Simulation summary

NiGeAsO6 in P-31c was studied in HSE06, where its computed E_g (one spin channel) equals 5.13 eV. Within r2SCAN, NiPdSi in P-62m is found to have a 3d orbital population per Ni atom (occupied states) of 8.9, an occupied Ni 3d band centre relative to E_F of -2.13 eV, a 4d orbital population per Pd atom (occupied states) of 9.3, an occupied Pd 4d band centre relative to E_F of -3.88 eV, a 3p orbital population per Si atom (occupied states) of 2.9 and an occupied Si 3p band centre relative to E_F of -4.52 eV. Within r2SCAN + SOC, NiPd4Cu in P4/mmm is found to have a magnetic polarization J (spin only) of 0.27 T. La3AsO3 in R-3 was studied in r2SCAN, where its lanthanum electric field gradient (V_zz) equals 14.9 ×10²¹ V/m², its La quadrupolar asymmetry parameter η_Q equals 0.73, its La NQCC (absolute value) equals 74.4 MHz, its highest nuclear quadrupole resonance frequency of lanthanum equals 15.1 MHz, its arsenic electric field gradient (V_zz) equals -0.84 ×10²¹ V/m² and its As quadrupolar asymmetry parameter η_Q equals 0.00.